Calculated properties

When Al7P4Sb3 (space group R3m) is calculated with rev-vdW-DF2 (remark: doubtful: the gap is so narrow that the bands may be inverted), the electron effective mass is 0.37 m₀.
When the lithium copper tantalum sulfide Li2CuTaS4 (space group Pmn2_1) is calculated with r2SCAN, the electron effective mass is 1.80 m₀.
When the potassium lanthanum zirconium oxide KLaZr2O6 (space group Imm2) is calculated with r2SCAN, the electron effective mass is 1.02 m₀.
When C4H10 (space group P2_1/c) is calculated with HSE06+D3 (remark: doubtful), the electron effective mass is 1.99 m₀.
When C18H12N4 (space group P-1) (pressure: 0.5 GPa) is calculated with SCC-DFTB+LJ (tight binding) (remark: doubtful), the electron effective mass is 3.94 m₀.
When Pb4Hf2Sb2O13 (space group Imm2) is calculated with r2SCAN, the electron effective mass is 0.37 m₀.
We ran r2SCAN on Sn3PbS8 (space group R-3) (remark: doubtful: the gap is so narrow that the bands may be inverted) and found that its electron effective mass is 0.62 m₀.
When PaSeBr2 (space group P21/m) is calculated with r²SCAN+rVV10, the electron effective mass is 14.00 m₀.
We ran r²SCAN+rVV10 on C5H6N4O (space group P2_1/c) and found that its electron effective mass is 4.60 m₀.
When the strontium magnesium nitride SrMg2N2 (space group P-3m1) is calculated with r2SCAN, the electron effective mass is 0.39 m₀.
We ran vdW-DF-cx on the sodium niobium oxide NaNbO2 (space group R3m) and found that its electron effective mass is 1.03 m₀.
When InB2N3 (space group P63/m) (at 2 GPa) is calculated with vdW-DF2, the electron effective mass is 0.35 m₀.